r²SCAN+rVV10 gives ordered CdTe₀.₈Se₀.₂ [No. 160] a formation energy of -0.5 eV per atom.